First-principles data

Formula  Space group  Case  Method  Remark  Result
Ca3Ni3PdO8  #166  -  r2SCAN+U  -  m_e* (DOS) 2.1 m_e; effective density of states in the conduction band at 300 K 7.4e+19 per cm³; E(next same-spin CB) − E(lowest CB) 0.31 eV; hole mass 2.8 m_e; hole DOS mass m_dh 5.0 m_e; valence band effective density of states N_v at 300 K 2.8e+20 per cm³
monoclinic HfO2  -  Si_Hf-W_Hf associate  DFT-HSE06  some electrons of Si_Hf(-2) may be the host's own  E_b for Si_Hf⁻² + W_Hf⁻¹ + e⁻ → (Si_Hf–W_Hf)⁻⁴ (energy released on pairing) -0.43 eV